Simulation summary

We ran r2SCAN+U on Cu2MoO4 (#70) and found that its total spin moment is 0.00 μB/formula unit.